Calculated properties

Calculations on Zr6CuBi2 in P-62m with r2SCAN, from the optical spectrum yield a plasma frequency ω$_p$ of the free electrons of 2.76 eV.
Calculations on Pd6SnBi2 in I4mm with r2SCAN+rVV10, from the optical spectrum yield a plasma frequency ω$_p$ of the free electrons of 3.57 eV.
With r2SCAN, from the optical spectrum, we obtain for LiCu2Si in Fm-3m a plasma frequency ω$_p$ of the free electrons of 7.76 eV.
Calculations on GaGe$_2$ in I4$_1$/amd, #141 (wavelength: 830, thickness: 10) with r2SCAN, from the optical spectrum yield a plasma frequency ω$_p$ of the free electrons of 4.72 eV.
Calculations on Y$_2$ZrN$_3$ in C2/m, #12 with r2SCAN, from the optical spectrum yield a plasma frequency ω$_p$ of the free electrons of 5.17 eV.